Task: estimate the r²SCAN+rVV10 result for amorphous 75.8SiO2–17.4B2O3–6.8Al2O3 (mol%) (remark: a learned potential made the glass; the cells have voids).
Answer: vibrational entropy at 300 K 1.67 k_B per atom and zero-point energy 110 meV atom⁻¹

Task: estimate the r2SCAN result for amorphous Ni50B33Mo17 (remark: a learned potential made the glass).
Answer: vibrational entropy at 300 K 2.77 k_B per atom and zero-point energy 56.3 meV atom⁻¹

Q: What does r²SCAN+rVV10 give for amorphous 84.4HfO2–15.6Y2O3 (mol%) (remark: a learned potential made the glass)?
A: The vibrational entropy at 300 K is 2.50 k_B per atom and the zero-point energy is 65.2 meV atom⁻¹.

Task: estimate the r²SCAN+rVV10 result for amorphous 51.1ZnO–31.9GeO2–6.4Ga2O3–10.6WO3 (mol%) (remark: a learned potential made the glass).
Answer: vibrational entropy at 300 K 2.56 k_B per atom and zero-point energy 69.4 meV atom⁻¹

Task: estimate the r²SCAN+rVV10 result for amorphous 21ZrO2–10SiO2–69TeO2 (mol%) (remark: a learned potential made the glass).
Answer: vibrational entropy at 300 K 2.68 k_B per atom and zero-point energy 67.2 meV atom⁻¹

Q: What does r2SCAN give for amorphous Co60Fe29P11 (remark: a learned potential made the glass)?
A: The vibrational entropy at 300 K is 3.55 k_B per atom and the zero-point energy is 37.8 meV atom⁻¹.

Q: What does r²SCAN+rVV10 give for amorphous 55.6ZrO2–33.3TiO2–11.1Bi2O3 (mol%) (remark: a learned potential made the glass)?
A: The vibrational entropy at 300 K is 2.41 k_B per atom and the zero-point energy is 66.7 meV atom⁻¹.

Q: What does r²SCAN+rVV10 give for amorphous Ta38Ga26Ti22Si14 oxide (remark: a learned potential made the glass)?
A: The vibrational entropy at 300 K is 2.25 k_B per atom and the zero-point energy is 77.1 meV atom⁻¹.

Q: What does r²SCAN+rVV10 give for amorphous Si50N35H15 (mass density 2.273 g cm⁻³) (remark: a learned potential made the glass)?
A: The vibrational entropy at 300 K is 1.48 k_B per atom and the zero-point energy is 114 meV atom⁻¹.

Task: estimate the r²SCAN+rVV10 result for amorphous As19Te81 (remark: a learned potential made the glass).
Answer: vibrational entropy at 300 K 6.04 k_B per atom and zero-point energy 17.8 meV atom⁻¹

Q: What does r²SCAN+rVV10 give for amorphous As41Te59 (remark: a learned potential made the glass)?
A: The vibrational entropy at 300 K is 5.65 k_B per atom and the zero-point energy is 20.7 meV atom⁻¹.

Q: What does r²SCAN+rVV10 give for amorphous La40Ta35Al25 oxide (remark: a learned potential made the glass)?
A: The vibrational entropy at 300 K is 2.49 k_B per atom and the zero-point energy is 68.6 meV atom⁻¹.

Task: estimate the r²SCAN+rVV10 result for amorphous 40.7In2O3–22Al2O3–37.4SnO2 (mol%) (remark: a learned potential made the glass).
Answer: vibrational entropy at 300 K 2.35 k_B per atom and zero-point energy 70.2 meV atom⁻¹

Task: estimate the r²SCAN+rVV10 result for amorphous 44.9Al2O3–55.1TiO2 (mol%) (remark: a learned potential made the glass).
Answer: vibrational entropy at 300 K 1.72 k_B per atom and zero-point energy 84.7 meV atom⁻¹

Task: estimate the r²SCAN+rVV10 result for amorphous 63.6SiO2–13.6B2O3–22.7SrO (mol%) (remark: a learned potential made the glass).
Answer: vibrational entropy at 300 K 1.92 k_B per atom and zero-point energy 102 meV atom⁻¹

Q: What does r²SCAN+rVV10 give for amorphous Si0.81La0.1B0.09O0.316N1.059 (remark: a learned potential made the glass)?
A: The vibrational entropy at 300 K is 1.46 k_B per atom and the zero-point energy is 107 meV atom⁻¹.

Q: What does r2SCAN give for amorphous Nb25Ni25Ti25Zr25 (remark: a learned potential made the glass)?
A: The vibrational entropy at 300 K is 4.25 k_B per atom and the zero-point energy is 29.2 meV atom⁻¹.

Q: What does r²SCAN+rVV10 give for amorphous Si73H27 (mass density 2.288 g cm⁻³) (remark: a learned potential made the glass)?
A: The vibrational entropy at 300 K is 2.01 k_B per atom and the zero-point energy is 100 meV atom⁻¹.

Q: What does r²SCAN+rVV10 give for amorphous 50B2O3–32Y2O3–18Al2O3 (mol%) (remark: a learned potential made the glass)?
A: The vibrational entropy at 300 K is 1.86 k_B per atom and the zero-point energy is 101 meV atom⁻¹.

Task: estimate the r²SCAN+rVV10 result for amorphous Sb19Ge8S55Te18 (remark: a learned potential made the glass).
Answer: vibrational entropy at 300 K 4.53 k_B per atom and zero-point energy 32.6 meV atom⁻¹

Task: estimate the r²SCAN+rVV10 result for amorphous C95H5 (mass density 3.186 g cm⁻³) (remark: a learned potential made the glass; the glass is under strong stress).
Answer: vibrational entropy at 300 K 0.391 k_B per atom and zero-point energy 182 meV atom⁻¹

Task: estimate the r²SCAN+rVV10 result for amorphous 76.5SiO2–12.3Na2O–11.1Li2O (mol%) (remark: a learned potential made the glass).
Answer: vibrational entropy at 300 K 1.95 k_B per atom and zero-point energy 93.4 meV atom⁻¹

Q: What does r²SCAN+rVV10 give for amorphous Al0.42Y0.32Hf0.26O0.902N0.486 (remark: a learned potential made the glass)?
A: The vibrational entropy at 300 K is 2.18 k_B per atom and the zero-point energy is 74.5 meV atom⁻¹.

Task: estimate the r2SCAN result for amorphous Zr79Nb21 (remark: a learned potential made the glass; some cells are partly ordered).
Answer: vibrational entropy at 300 K 4.82 k_B per atom and zero-point energy 23.7 meV atom⁻¹

Task: estimate the r2SCAN result for amorphous Co39Fe34B22P5 (remark: a learned potential made the glass).
Answer: vibrational entropy at 300 K 2.92 k_B per atom and zero-point energy 51.4 meV atom⁻¹

Q: What does r²SCAN+rVV10 give for amorphous 46HfO2–39.1BaO–14.9La2O3 (mol%) (remark: a learned potential made the glass)?
A: The vibrational entropy at 300 K is 3.15 k_B per atom and the zero-point energy is 53.5 meV atom⁻¹.

Task: estimate the r²SCAN+rVV10 result for amorphous Al43Y38Hf19 oxide (remark: a learned potential made the glass).
Answer: vibrational entropy at 300 K 2.16 k_B per atom and zero-point energy 74.2 meV atom⁻¹

Task: estimate the r²SCAN+rVV10 result for amorphous Sb40Se32Te28 (remark: a learned potential made the glass).
Answer: vibrational entropy at 300 K 5.76 k_B per atom and zero-point energy 19.2 meV atom⁻¹

Task: estimate the r²SCAN+rVV10 result for amorphous 50HfO2–24SiO2–15BaO–11TiO2 (mol%) (remark: a learned potential made the glass).
Answer: vibrational entropy at 300 K 2.41 k_B per atom and zero-point energy 74.7 meV atom⁻¹

Q: What does r²SCAN+rVV10 give for amorphous 88.9ZnO–11.1Ga2O3 (mol%) (remark: a learned potential made the glass)?
A: The vibrational entropy at 300 K is 2.77 k_B per atom and the zero-point energy is 60.5 meV atom⁻¹.

Task: estimate the r²SCAN+rVV10 result for amorphous 35.1TiO2–17Ga2O3–24.6GeO2–23.4SiO2 (mol%) (remark: a learned potential made the glass).
Answer: vibrational entropy at 300 K 2.13 k_B per atom and zero-point energy 81.4 meV atom⁻¹

Q: What does r²SCAN+rVV10 give for amorphous Ga13Se55Te32 (remark: a learned potential made the glass)?
A: The vibrational entropy at 300 K is 5.38 k_B per atom and the zero-point energy is 22.8 meV atom⁻¹.